First-principles data

| crystal | symmetry | case | functional | remark | result | experimental value |
|---|---|---|---|---|---|---|
| Sr5Nb5O17 | Pnnm | neutral Nb vacancy, site 2c at 0 0.5 0, Nb-rich | DFT (r2SCAN) | - | unrelaxed defect formation energy 10.44 eV; total moment difference (final − initial) 0.0 Bohr magnetons | - |
| lanthanum oxysulfide (0001) [P3̄m1] deposited on barium telluride (100) [Fm3̄m] | - | - | r²SCAN+rVV10 with HSE06 band edges | - | valence band offset ΔEv (positive if lower in BaTe) -1.52 eV; conduction band offset ΔEc (positive if lower in BaTe) 0.52 eV | - |
| H4Pb2CuO4Br2 | P4mm | - | DFT (r2SCAN) | - | max. atomic spin moment ms 0.664 Bohr magnetons; optical transition energy (median) 6.892 eV | - |
| Y₂ScAl₂ | P4/mbm | - | DFT (r2SCAN) | - | shortest Al–Al distance 2.64 Å; closest Sc–Al contact distance 3.04 Å; closest Y–Al contact distance 3.07 Å | - |
| CoSiF₆·6H₂O | P1̄ | - | r²SCAN+U+rVV10 | - | energy above the hull (EAH) 0.0 meV per atom; mass per unit volume 2.28 g cm⁻³ | CoSiF6(H2O)6 (phase not stated): density 2.087 g/cm³ (298 K) |
| Pm-3m TmTl(100) on I4/mmm Ba4As2O(001) | - | - | r²SCAN+rVV10 with HSE06 band edges | this method failed a lab check: a barrier's change between two metals on one substrate; 4f levels left out | Ec − EF at the interface -0.350 eV; EF − Ev at the interface 1.48 eV | - |
| Ba₂Cd₂As₃ | C2/m | evaluated at temperature T = 300 K | r²SCAN+rVV10 | - | median mean free path Λ of thermal energy carriers 36 nm; median group velocity of heat-carrying phonons 1.9 km s⁻¹; median τ of heat-carrying phonons 17 ps | - |
| stannite Cu2ZnGeSe4 | I-42m | -1.2% uniaxial strain along [100] | DFT (PBEsol) | - | E(ε) − E(0) 0.459 meV per atom; axial stress under uniaxial loading (tensile positive) -0.574 GPa | - |
| Na₂AgCu₃O₆ | P1̄ | - | r²SCAN+U | - | mass per unit volume 5.43 g cm⁻³; energy relative to the most stable decomposition products 76 meV per atom; DOS at EF 0.14 per eV per atom | - |
| CuSn | P2/m | - | DFT (r2SCAN) | doubtful: it relaxed to a cell whose proportions differ from the given one's by over 8% | formation energy 0.22 eV atom⁻¹ | - |
| gallium tantalate | C2/m | - | DFT (r2SCAN) | - | stiffness coefficient c46 -13.0 GPa | - |
| Ag2Hf(BO3)2 | C2/m | - | DFT (r2SCAN) | - | hydrostatic pressure coefficient of the energy gap 34.7 meV/GPa; calculated bandgap volume deformation potential αV -2.70 eV; bulk modulus 77.9 GPa | - |
| TaMnIrGa | F4̄3m | - | DFT (r2SCAN) | - | volume per atom 14.1 Å^3/atom | - |
| InAl₂PBi₂ | P3m1 | - | DFT-LDA | - | formation energy 0.04 eV atom⁻¹ | - |
| InTa₂Te₄ | Imm2 | - | r²SCAN+rVV10 | - | average interband ε₂ between 800 and 2500 nm 4.0 | - |
| NASICON-type MnTi₄(PO₄)₆ | - | - | r²SCAN+U | - | K/G 2.02; longitudinal sound velocity 7.96 km s⁻¹; shear-wave speed cs 4.34 km s⁻¹; mean sound speed 4.84 km s⁻¹; Debye temperature TD 617 K; minimum lattice thermal conductivity 1.7 W/(m·K) | - |